Calculated properties

schafarzikite-type NiSb2O4 was studied in HSE, where its maximum magnetic moment on an individual atom equals 1.72 μB, its spontaneous magnetization equals 0.00 T and its magnetic energy difference ΔE = E_other − EFM (lowest-energy other order) equals -5 meV per magnetic atom.
Within r²SCAN, a neutral Ca vacancy defect (Vac_Ca) in Sn2Ca5Te8 (#71) is found to have a total magnetic moment difference (cell with one vacancy minus perfect cell) of 0.00 μB.
Within r2SCAN+rVV10, TlSrBr2Cl (Cmcm) is found to have a hole effective mass along a of 1.4 mₑ, an effective mass of holes in the b direction of 1.5 mₑ and a hole effective mass along the c axis of 1.7 mₑ.
Within PET-OMAD-S (machine-learned potential), ZrNi5 (Cmmm) (remark: without LO-TO splitting) is found to have a highest-frequency Γ mode without LO–TO splitting of 264 cm^-1.
Pr8C8Cl5 (#14) was studied in r²SCAN, where its volume per atom equals 21 Å^3/atom.
InAsO4·H2O (#2) (absolute temperature 300 K) was studied in r²SCAN, where its CV/V equals 2.40 MJ/(m³ K).
Within r2SCAN+SOC, mobile electrons in Au2CaF12 (#5) (remark: The electrons are so heavy that they may hop rather than move in bands, which the calculation assumes) is found to have a (PF/τ)_max (300 K) of 8.6 ×10¹⁰ W/(m K² s).
Within r2SCAN+rVV10 with HSE06 band edges, the Fm-3m TiN(100)/Fm-3m NaH(100) interface (remark: this method failed a lab check: a barrier's change between two metals on one substrate) is found to have a Schottky barrier to the conduction band of 1.28 eV and a Schottky barrier to the valence band of 3.62 eV.
Within r²SCAN, ordered SrMg0.75Zn0.25 (#123) is found to have a mean Sr Bader volume of 24.8 Å^3, a mean Mg Bader volume of 46.2 Å^3 and a mean Zn Bader volume of 41.2 Å^3.
CuCaSr4 (#123) was studied in PET-OMAD-S (machine-learned potential), where its compression modulus equals 16 GPa.
Within r²SCAN, SnGaIn5 (#74) is found to have a CIE L* of 95, an a* (CIELAB colour) of 0.00, a color parameter b* of 0.00 and a CIE 1976 a,b chroma of 0.00.
Within r2SCAN+SOC, In2Sr3As4 (#58) is found to have an energy separation between the VBM and the split-off band of 0.25 eV, a magnitude of the valence-band spin splitting of 0.00 meV, a linear-in-k valence-band spin-splitting parameter of 0.00 eV Å, a SOC-induced conduction-band spin splitting of 0.00 meV and a k-linear conduction-band spin-splitting coefficient of 0.00 eV Å.